At the the study of a defect (r2SCAN+rVV10, against HSE06's band edges) level, Ni_In in Ag2In2Se3S (space group C2, #5) shows an energy of formation of the defect with the Fermi energy at the gap centre, in the growth limit that favours it of 1.04 eV.

At the the study of a defect (r2SCAN, against HSE06's band edges, with one trapped carrier's self-interaction removed) level, P_Te in MgBeTe2 (space group I-42d, #122) shows an energy of formation of the defect with the Fermi energy at the gap centre, in the growth limit that favours it of 0.65 eV.